K2BeSi4O10 (P21/c); r2SCAN; electron DOS mass mde: 0.53 m_e; effective density of states for electrons at T = 300 K: 9.6e+18 cm⁻³; energy separation to the next conduction band: 0.65 eV; effective mass (holes): 23 m_e; m*_DOS,h: 19 m_e; effective DOS Nv (T = 300 K): 2e+21 cm⁻³
KHgAuS2 (P2/c); r2SCAN+rVV10; electron DOS mass mde: 1.3 m_e; effective density of states for electrons at T = 300 K: 3.7e+19 cm⁻³; energy separation to the next conduction band: 0.00 eV; effective mass (holes): 0.86 m_e; m*_DOS,h: 0.84 m_e; effective DOS Nv (T = 300 K): 1.9e+19 cm⁻³
K3Tb2ErO6 (C2/m); r2SCAN; electron DOS mass mde: 1.5 m_e; effective density of states for electrons at T = 300 K: 4.5e+19 cm⁻³; energy separation to the next conduction band: 0.75 eV
LaWO4F (C2/m); r2SCAN; electron DOS mass mde: 1.5 m_e; effective density of states for electrons at T = 300 K: 4.5e+19 cm⁻³; energy separation to the next conduction band: 0.24 eV; effective mass (holes): 21 m_e; m*_DOS,h: 15 m_e; effective DOS Nv (T = 300 K): 1.4e+21 cm⁻³